With PBE+D3(BJ), we obtain for PbGa₄Te₇ (space group P-3m1, No. 164) a unit cell volume of 322.8 Å³ and a number of atoms in the cell of 12.
Calculations on V₃Cu₄ (space group I4/mmm, No. 139) with DFT (r2SCAN) yield a unit cell volume (Z = 2) of 174.9 Å³.
With vdW-DF-C09, we obtain for RbTcF₆ (space group R-3m, No. 166) a unit cell volume (hexagonal axes, Z = 3) of 371.3 Å³.
With DFT (r2SCAN), we obtain for Y36CrW5O72 (space group P-1) a unit cell volume of 1532 Å³ and a number of formula units Z of 1.
Calculations on Li₅CoN₄ (space group P4/m, No. 83) with DFT (r2SCAN) yield a unit cell volume (Z = 1) of 77.10 Å³ and a volume per atom of 7.710 Å³.
With WC, we obtain for TiTaC₂ (space group R-3m, No. 166) a unit cell volume (hexagonal axes, Z = 6) of 253.0 Å³ and a volume per atom of 10.54 Å³.
With DFT (PBE), we obtain for Cu (space group Fm-3m) a unit cell volume of 47.86 Å³ and a number of atoms in the cell of 4.
Calculations on Ba₂PtZnP₂ (space group P-6m2, No. 187) with DFT (r2SCAN) yield a unit cell volume (Z = 1) of 148.9 Å³.